crystal  space group  method  result
Pd3InBi2  Cmcm  r²SCAN  minimum Pd–In interatomic distance 2.75 angstrom; minimum Pd–Bi interatomic distance 2.80 angstrom
Sr2RhIrSn4  Amm2  r²SCAN  minimum Rh–Sn interatomic distance 2.73 angstrom; minimum Ir–Sn interatomic distance 2.75 angstrom; minimum Sr–Ir interatomic distance 3.20 angstrom; minimum Sr–Rh interatomic distance 3.20 angstrom
NiIrSb6  C2/m  r2SCAN+rVV10  minimum Ni–Sb interatomic distance 2.56 angstrom; minimum Ir–Sb interatomic distance 2.62 angstrom
TaVPdAu  P4mm  r²SCAN  minimum Ta–Pd interatomic distance 2.71 angstrom; minimum V–Au interatomic distance 2.72 angstrom
Ba2BiO4  I4/mmm  r²SCAN  minimum Bi–O interatomic distance 2.18 angstrom; minimum Ba–O interatomic distance 2.52 angstrom
Sc3Cu9Ga2  Immm  r²SCAN  nearest-neighbour Cu–Cu distance 2.38 angstrom; minimum Cu–Ga interatomic distance 2.45 angstrom; minimum Sc–Cu interatomic distance 2.79 angstrom
KGeON  Pca21  r²SCAN  minimum Ge–O interatomic distance 1.74 angstrom; minimum Ge–N interatomic distance 1.85 angstrom; minimum K–O interatomic distance 2.67 angstrom
C10H7Cu3I2N2S  C2/m  r2SCAN+rVV10  minimum Cu–I interatomic distance 2.56 angstrom
Ca2Rh  Fm-3m  r²SCAN  minimum Ca–Rh interatomic distance 2.98 angstrom
CuGe2As3  Imm2  r²SCAN  minimum Cu–As interatomic distance 2.34 angstrom; minimum Ge–As interatomic distance 2.42 angstrom
ordered Sr0.5Ca0.5Mg  Fm-3m  r²SCAN  minimum Ca–Mg interatomic distance 3.54 angstrom; minimum Sr–Mg interatomic distance 3.54 angstrom
CuAs2O6  C2/c  r2SCAN+U  minimum As–O interatomic distance 1.64 angstrom; minimum Cu–O interatomic distance 1.94 angstrom
La5Mo4O16  P1  r2SCAN+U  minimum Mo–O interatomic distance 1.87 angstrom; minimum La–O interatomic distance 2.36 angstrom
Ti2PdCu  I4/mmm  r²SCAN  minimum Pd–Cu interatomic distance 2.75 angstrom; nearest-neighbour Ti–Ti distance 2.75 angstrom
KNaN  C2/m  r2SCAN+rVV10  nearest-neighbour N–N distance 1.21 angstrom; minimum K–N interatomic distance 2.86 angstrom; nearest-neighbour Na–Na distance 3.51 angstrom
TiO  Pmm2  r2SCAN+U  minimum Ti–O interatomic distance 1.95 angstrom
SrBeGeO4  I-4  r²SCAN  minimum Be–O interatomic distance 1.63 angstrom; minimum Ge–O interatomic distance 1.75 angstrom; minimum Sr–O interatomic distance 2.50 angstrom
Sr2V3O8  C2/m  r2SCAN+U  minimum V–O interatomic distance 1.84 angstrom; minimum Sr–O interatomic distance 2.43 angstrom
Y7AuS5  Cmcm  r²SCAN  minimum Y–S interatomic distance 2.71 angstrom; minimum Y–Au interatomic distance 2.96 angstrom
LaZnSb  P3m1  r2SCAN+rVV10  minimum Zn–Sb interatomic distance 2.70 angstrom; minimum La–Zn interatomic distance 3.03 angstrom
MgTlBi  Pnma  r2SCAN+rVV10  minimum Mg–Bi interatomic distance 2.92 angstrom; minimum Tl–Bi interatomic distance 3.42 angstrom
ZnZr6N4  Cmcm  r²SCAN  minimum Zr–N interatomic distance 2.20 angstrom; minimum Zn–Zr interatomic distance 2.69 angstrom
ordered Mg0.25Zn0.75Se  P-43m  r²SCAN  minimum Zn–Se interatomic distance 2.46 angstrom; minimum Mg–Se interatomic distance 2.55 angstrom
EuPdGe  P21/c  r²SCAN  minimum Pd–Ge interatomic distance 2.45 angstrom; minimum Eu–Pd interatomic distance 3.03 angstrom